1. At1 Br5 Tl6 [C2/m]: r2SCAN shifted to the HSE06 gap + spin-orbit coupling computed onset energy in excess of the band gap E_g 0.14 eV, lowest photon energy with direct absorption coefficient α_dir ≥ 10 μm⁻¹ 2.84 eV, direct-transition absorption coefficient α(589 nm) 0.52 per μm, photovoltaic efficiency limit of a 0.5 μm film from direct optical transitions 18.1 %
2. Tl2PdICl3 [Amm2]: r2SCAN+rVV10 shifted to the HSE06 gap computed onset energy in excess of the band gap E_g 0.96 eV, lowest photon energy with direct absorption coefficient α_dir ≥ 10 μm⁻¹ 3.41 eV, direct-transition absorption coefficient α(589 nm) 0.10 per μm, photovoltaic efficiency limit of a 0.5 μm film from direct optical transitions 8.2 %
3. Cu3 Mo2 O10 [P2₁/c]: r2SCAN shifted to the HSE06 gap computed onset energy in excess of the band gap E_g 0.44 eV, lowest photon energy with direct absorption coefficient α_dir ≥ 10 μm⁻¹ 1.44 eV, direct-transition absorption coefficient α(589 nm) 17 per μm, photovoltaic efficiency limit of a 0.5 μm film from direct optical transitions 19.5 %
4. Mn1 O4 Sn1 Zn1 [P4₁22]: r2SCAN+U shifted to the HSE06 gap computed onset energy in excess of the band gap E_g 0.77 eV, lowest photon energy with direct absorption coefficient α_dir ≥ 10 μm⁻¹ 4.35 eV, direct-transition absorption coefficient α(589 nm) 0.36 per μm, photovoltaic efficiency limit of a 0.5 μm film from direct optical transitions 11.4 %
5. C₃H₅N₉O₄ [P2₁/m]: r2SCAN+rVV10 shifted to the HSE06 gap computed onset energy in excess of the band gap E_g 0.05 eV, lowest photon energy with direct absorption coefficient α_dir ≥ 10 μm⁻¹ 2.90 eV, direct-transition absorption coefficient α(589 nm) 0.00 per μm, photovoltaic efficiency limit of a 0.5 μm film from direct optical transitions 9.9 %
6. K4 Ni1 O8 Pd3 [C2/m]: r2SCAN+U shifted to the HSE06 gap computed onset energy in excess of the band gap E_g 0.50 eV, direct-transition absorption coefficient α(589 nm) 5.2 per μm, photovoltaic efficiency limit of a 0.5 μm film from direct optical transitions 16.0 %
7. Ag2 Hf1 Rb2 Te4 [C222]: r2SCAN+rVV10 shifted to the HSE06 gap computed onset energy in excess of the band gap E_g 0.56 eV, lowest photon energy with direct absorption coefficient α_dir ≥ 10 μm⁻¹ 2.93 eV, direct-transition absorption coefficient α(589 nm) 0.00 per μm, photovoltaic efficiency limit of a 0.5 μm film from direct optical transitions 9.7 %
8. Bi1 K2 Pm1 Se4 [P2/m]: r2SCAN+rVV10 shifted to the HSE06 gap (remark: 4f levels left out) computed onset energy in excess of the band gap E_g 0.23 eV, lowest photon energy with direct absorption coefficient α_dir ≥ 10 μm⁻¹ 3.18 eV, direct-transition absorption coefficient α(589 nm) 0.00 per μm, photovoltaic efficiency limit of a 0.5 μm film from direct optical transitions 8.5 %
9. Cs4CdZnPb2 [C2/m]: r2SCAN shifted to the HSE06 gap computed onset energy in excess of the band gap E_g 0.30 eV, lowest photon energy with direct absorption coefficient α_dir ≥ 10 μm⁻¹ 1.40 eV, direct-transition absorption coefficient α(589 nm) 66 per μm, photovoltaic efficiency limit of a 0.5 μm film from direct optical transitions 18.3 %
10. Ce1 Nd2 Rb2 Se6 [C2/m]: r2SCAN+rVV10 shifted to the HSE06 gap (remark: 4f levels left out) computed onset energy in excess of the band gap E_g 0.17 eV, lowest photon energy with direct absorption coefficient α_dir ≥ 10 μm⁻¹ 2.57 eV, direct-transition absorption coefficient α(589 nm) 0.00 per μm, photovoltaic efficiency limit of a 0.5 μm film from direct optical transitions 16.3 %
11. O6 Sr2 Ta1 V1 [I4/m]: r2SCAN+U shifted to the HSE06 gap computed onset energy in excess of the band gap E_g 2.10 eV, lowest photon energy with direct absorption coefficient α_dir ≥ 10 μm⁻¹ 4.27 eV, direct-transition absorption coefficient α(589 nm) 0.00 per μm, photovoltaic efficiency limit of a 0.5 μm film from direct optical transitions 0.4 %
12. Ca4 P2 Te1 [I4̄2d]: r2SCAN+rVV10 shifted to the HSE06 gap computed onset energy in excess of the band gap E_g 0.11 eV, lowest photon energy with direct absorption coefficient α_dir ≥ 10 μm⁻¹ 2.89 eV, direct-transition absorption coefficient α(589 nm) 0.00 per μm, photovoltaic efficiency limit of a 0.5 μm film from direct optical transitions 11.4 %
13. Bi2 O2 Sr2 Te3 [C2/m]: r2SCAN+rVV10 shifted to the HSE06 gap computed onset energy in excess of the band gap E_g 0.50 eV, lowest photon energy with direct absorption coefficient α_dir ≥ 10 μm⁻¹ 1.90 eV, photovoltaic efficiency limit of a 0.5 μm film from direct optical transitions 18.9 %
14. Ce1 K2 S6 Sb2 [C2/m]: r2SCAN+rVV10 shifted to the HSE06 gap computed onset energy in excess of the band gap E_g 0.39 eV, lowest photon energy with direct absorption coefficient α_dir ≥ 10 μm⁻¹ 2.05 eV, direct-transition absorption coefficient α(589 nm) 13 per μm, photovoltaic efficiency limit of a 0.5 μm film from direct optical transitions 18.9 %
15. Cl2 I1 Nb1 O1 [C2]: r2SCAN+rVV10 shifted to the HSE06 gap computed onset energy in excess of the band gap E_g 0.11 eV, lowest photon energy with direct absorption coefficient α_dir ≥ 10 μm⁻¹ 2.58 eV, direct-transition absorption coefficient α(589 nm) 0.00 per μm, photovoltaic efficiency limit of a 0.5 μm film from direct optical transitions 17.3 %
16. Ag2 As2 Ba1 Ca1 [P3̄m1]: r2SCAN+rVV10 shifted to the HSE06 gap computed onset energy in excess of the band gap E_g 0.03 eV, lowest photon energy with direct absorption coefficient α_dir ≥ 10 μm⁻¹ 1.78 eV, direct-transition absorption coefficient α(589 nm) 22 per μm, photovoltaic efficiency limit of a 0.5 μm film from direct optical transitions 17.4 %